Calculated properties

HSE06 + spin-orbit coupling predicts that electrons in triclinic ordered Ge0.3125Si0.6875 (P1) has a largest ratio of power factor to scattering time at 300 K of 15 ×10¹⁰ W/(m K² s), a largest ratio of power factor to scattering time at 600 K of 35 ×10¹⁰ W/(m K² s) and a largest ratio of power factor to scattering time at 900 K of 58 ×10¹⁰ W/(m K² s).
HSE06 predicts that orthorhombic SrYAuSTe2 (Cmcm) has a theoretical band-gap energy of 1.43 eV.
r2SCAN gives a tetragonal TiAl3(118) slab (I4/mmm) an E_surf of 1.55 J m⁻².
r²SCAN+rVV10 gives CrSBr (Pmmn) (at 300 K) a median heat-carrier speed in the most thermally conductive direction of 2.5 km s⁻¹ and a median lifetime of heat-carrying phonons along the direction of highest thermal conductivity of 14 ps.
HISS+SOC gives orthorhombic La2Pd2Cu (Immm) a density of states within about 0.2 eV of the Fermi energy of 0.580 states/eV per atom.
r2SCAN gives orthorhombic ScZnGaSi (Pmmm) a Sc 3d partial density of states at the Fermi level per eV per Sc atom of 0.56, a Zn 3d partial density of states at the Fermi level per eV per Zn atom of 0.013, a Ga 4s partial density of states at the Fermi level per eV per Ga atom of 0.087, a Ga 4p partial density of states at the Fermi level per eV per Ga atom of 0.29 and a Si 3p partial density of states at the Fermi level per eV per Si atom of 0.25.
r2SCAN gives monoclinic LaRuSn2 (P21/m) an intraband plasma frequency of 3.04 eV, an rms band velocity at the Fermi level of 5.19 ×10⁵ m/s, a bulk resistivity × electron mean free path of 28.4 ×10⁻¹⁶ Ω m², an ω_p,min of 2.35 eV, an ω_p,max of 3.41 eV and a ρ_0λ along the best axis of 22.8 ×10⁻¹⁶ Ω m².
PBEsol predicts that a hexagonal YAlCO(11-20) slab (P63mc) (5.1 Å thick film) has an E_surf of 1.93 J m⁻².
r2SCAN predicts that TiFeB3 (Cmcm) has an electronic density of states at the Fermi level N(E_F) of 0.27 per eV per atom.
r²SCAN + spin-orbit coupling gives cubic ErPtSb (F-43m) (remark: The undoped crystal's own electrons and holes change the coefficient by 10 μV/K or more up to 10¹⁸ per cm³ at 300 K, up to 10¹⁹ at 600 K and up to 10¹⁹ at 900 K, and the second set's often at heavier doping and lower temperature too. Those values hang on the gap, and on giving electrons and holes the same relaxation time. In the DFT code and without spin-orbit coupling, HSE06 gives these bands a gap of 0.67 eV) a 300 K thermoelectric power (TEP) without doping of -119 μV/K, a 600 K thermoelectric power (TEP) without doping of -32 μV/K and a 900 K thermoelectric power (TEP) without doping of 12 μV/K.
HSE06 predicts that monoclinic SrV2O6 (C2/m) has a theoretical smallest direct gap of 4.63 eV and a theoretical SOC-corrected band gap of 4.57 eV.
G0W0+BSE gives Sr2ZrO4 (Pbam) a real part of the complex refractive index at 589 nm with excitonic effects of 2.072.